First-principles data

r2SCAN+rVV10 run on MgO(100) [Fm-3m] on a WSi2(001) [I4/mmm] substrate (remark: an idealized interface; this method failed its lab check) finished: inverse interface capacitance with relaxed ions = 0.2 m²/F, added equivalent oxide thickness with relaxed ions = 0.1 Å
r2SCAN+rVV10 run on P21 HfZrO4(001) on Fm-3m ZrN(100) (remark: carriers leaked into the film; an idealized interface; this method failed its lab check) finished: inverse interface capacitance with relaxed ions = -0.1 m²/F, added equivalent oxide thickness with relaxed ions = 0.0 Å